crystal; space group; functional; magnetic moment [μB/formula unit]
CaZnBeN2; Fmmm; r²SCAN; 0.00
Ag6PtF12; R-3; r²SCAN; 2.00
NaSc2BF2; P-3m1; r²SCAN; 0.00
chalcopyrite CdGeAs2; -; r2SCAN+rVV10; 0.00
Li2MgPd2Ge; P3m1; r²SCAN; 0.00
MnSeI; Pmmn; r2SCAN+rVV10; 4.00
BaAg2CuF8; I-4; MS1; 0.94
BaLaPd2; Pmn21; r²SCAN; 0.00